{"compound": "Fe2Na3O6Tl", "space_group": "C2/m", "method": "r²SCAN+U", "magnetic moment per formula unit [μB]": 0.00}
{"compound": "LuO6SbSr2", "space_group": "I4/m", "method": "r2SCAN meta-GGA", "magnetic moment per formula unit [μB]": 0.00}
{"compound": "As2HfO7", "space_group": "P21/c", "method": "r2SCAN meta-GGA", "total spin moment [μB/formula unit]": 0.00}
{"compound": "Co4Fe3Si", "space_group": "I4/mmm", "method": "r2SCAN meta-GGA", "total spin moment [μB per formula unit]": 15.73}
{"compound": "RbSnBr3", "space_group": "Pnma", "method": "HSE06+D3", "magnetic moment [μB per formula unit]": 0.00}
{"compound": "SbBO3", "space_group": "P213", "method": "r2SCAN meta-GGA", "total spin moment [μB per formula unit]": 0.00}
{"compound": "P4Ru", "space_group": "P-1", "method": "r²SCAN+rVV10", "total magnetic moment [μB per formula unit]": 0.00}
{"compound": "O4PdRb4", "space_group": "C2/m", "method": "r2SCAN meta-GGA", "magnetic moment [μB per formula unit]": 2.00}
{"compound": "Na2Rh", "space_group": "Fm-3m", "method": "r²SCAN+SOC", "remark": "another spin order may be lower", "magnetic moment [μB/formula unit]": 0.99}
{"compound": "Co2Fe", "space_group": "I4/mcm", "method": "r²SCAN+rVV10", "remark": "another spin order may be lower", "total spin moment [μB/formula unit]": 6.14}
{"compound": "CuF5PdTl", "space_group": "Imma", "method": "r²SCAN+U", "magnetic moment per formula unit [μB]": 0.00}
{"compound": "BaCo2F8Sr", "space_group": "P21/m", "method": "PBE+U", "net magnetic moment [μB/formula unit]": 0.00}
{"compound": "ReSn3S6Se2", "space_group": "Pm", "method": "DFT-LDA", "total magnetic moment [μB/formula unit]": 0.44}
{"compound": "O4TaTi", "space_group": "Cmmm", "method": "GGA-PBEsol", "net moment [μB/formula unit]": 0.59}
{"compound": "FeMnNi2", "space_group": "P4/mmm", "method": "r2SCAN meta-GGA", "net magnetic moment [μB per formula unit]": 8.08}
{"compound": "Ca8NbO38Ta11", "space_group": "P2", "method": "r²SCANh", "net magnetic moment [μB/formula unit]": 0.00}
{"compound": "CoMn2N", "space_group": "P-6m2", "method": "GGA-PBEsol", "remark": "another spin order may be lower", "net moment per formula unit [μB]": 1.51}
{"compound": "Na6HS2F", "space_group": "Fm-3m", "method": "r²SCAN+rVV10", "total magnetic moment per formula unit [μB]": 0.00}
{"compound": "LaHf3N4", "space_group": "P63/mmc", "method": "r2SCAN meta-GGA", "net moment per formula unit [μB]": 0.00}
{"compound": "Ni3Si", "space_group": "Pm-3m", "method": "r2SCAN meta-GGA", "magnetic moment [μB per formula unit]": 0.00}
{"compound": "Au3BaSn4", "space_group": "P4/mmm", "method": "r²SCAN+rVV10", "total spin moment [μB per formula unit]": 0.00}
{"compound": "Cl8Na2V3", "space_group": "R-3m", "method": "DFT-LDA", "remark": "not the ground state", "net magnetic moment [μB per formula unit]": 9.00}
{"compound": "N2NiTa", "space_group": "P-6m2", "method": "GGA-PBE", "remark": "another spin order may be lower", "magnetic moment per formula unit [μB]": 0.70}
{"compound": "CsF5MnPd", "space_group": "Imma", "method": "PBE+U", "magnetic moment per formula unit [μB]": 0.00}